Calculated properties

| compound | theory | remark | harmonic c_V at 500 K [kJ/(kg K)] | harmonic c_V at 600 K [kJ/(kg K)] |
|---|---|---|---|---|
| non-crystalline Hf0.39Al0.32Zr0.29Ox | r2SCAN+rVV10 | a learned potential made the glass | 0.463 | 0.481 |
| non-crystalline Si0.5B0.22Y0.18Al0.1Ox | r2SCAN+rVV10 | a learned potential made the glass | 0.859 | 0.913 |